Calculated properties

r²SCAN gives MgPd4Ga2 (Cc) a unit cell volume (Z = 4) of 428.1 Å³.
r2SCAN+D3(BJ)-ATM gives ordered In1.5Ga0.5O3 (R32) a unit cell volume (hexagonal axes) of 713.4 Å³ and a number of atoms in the cell of 60.
GGA-PBE gives AgNiP (Pnma) a conventional cell volume of 169.6 Å³ and a number of formula units Z of 4.
r²SCAN gives Ba5SrO2(CO4)2 (Pmc21) a volume of the unit cell of 563.8 Å³ and a number of formula units Z of 2.
PET-OMAD-S (machine-learned potential) predicts that Sn3SiO8 (Immm) has a volume of the conventional unit cell of 265.2 Å³ and a number of formula units Z of 2.
rev-vdW-DF2 predicts that Al2B2N3As (P-6m2) has a conventional cell volume of 109.3 Å³, a number of atoms in the cell of 8 and a volume per atom of 13.67 Å³.
r²SCAN gives La3Nb2Ge2 (P4/nmm) a cell volume V (28 atoms) of 737.5 Å³.
GGA-PBE gives ordered Zr0.25Ti0.75Si (Pmm2) a volume of the unit cell (8 atoms) of 126.2 Å³.